DFT results

According to r2SCAN, MnNb6Rh (Pm-3) has an EFG tensor eigenvalue Vzz for Nb of 10.9 ×10²¹ V/m², a quadrupole asymmetry parameter for niobium of 0.13, a magnitude of e²qQ/h at the Nb site of 84.2 MHz, a frequency of the uppermost Nb NQR line of 14.0 MHz, an EFG tensor eigenvalue Vzz for Mn of 0.00 ×10²¹ V/m² and an EFG tensor eigenvalue Vzz for Rh of 0.00 ×10²¹ V/m². According to r2SCAN, LaCu2ZnGa (I-4m2) has an EFG tensor eigenvalue Vzz for La of 6.47 ×10²¹ V/m², a quadrupole asymmetry parameter for lanthanum of 0.00, a magnitude of e²qQ/h at the La site of 32.2 MHz, a frequency of the uppermost La NQR line of 6.90 MHz, an EFG tensor eigenvalue Vzz for Cu of 2.17 ×10²¹ V/m² and a quadrupole asymmetry parameter for copper of 0.55. According to r2SCAN, GaLa2Pd3 (Fmmm) has an EFG tensor eigenvalue Vzz for Ga of 11.8 ×10²¹ V/m², a quadrupole asymmetry parameter for gallium of 0.12, a magnitude of e²qQ/h at the Ga site of 48.9 MHz and a frequency of the uppermost Ga NQR line of 24.5 MHz. According to r2SCAN, V2MnCoIr2Al2 (P-4m2) has an EFG tensor eigenvalue Vzz for Al of -0.41 ×10²¹ V/m², a quadrupole asymmetry parameter for aluminum of 0.72, a magnitude of e²qQ/h at the Al site of 1.46 MHz and a frequency of the uppermost Al NQR line of 0.406 MHz. According to r2SCAN, WCoNi (Imm2) has an EFG tensor eigenvalue Vzz for W of -3.74 ×10²¹ V/m², a quadrupole asymmetry parameter for tungsten of 0.49, an EFG tensor eigenvalue Vzz for Co of -7.47 ×10²¹ V/m², a quadrupole asymmetry parameter for cobalt of 0.05, a magnitude of e²qQ/h at the Co site of 75.8 MHz and a frequency of the uppermost Co NQR line of 16.2 MHz. At the r2SCAN level, NaTlIrF6 (P-31c) shows an EFG tensor eigenvalue Vzz for F of 16.0 ×10²¹ V/m². At the r2SCAN level, H8KN4Yb (C2/c) shows an EFG tensor eigenvalue Vzz for K of 2.24 ×10²¹ V/m², a quadrupole asymmetry parameter for potassium of 0.64, a magnitude of e²qQ/h at the K site of 3.26 MHz and a frequency of the uppermost K NQR line of 1.74 MHz. At the r2SCAN level, Sc5InAl4 (P4/mmm) shows an EFG tensor eigenvalue Vzz for In of -1.39 ×10²¹ V/m², a quadrupole asymmetry parameter for indium of 0.00, a magnitude of e²qQ/h at the In site of 25.9 MHz and a frequency of the uppermost In NQR line of 4.32 MHz.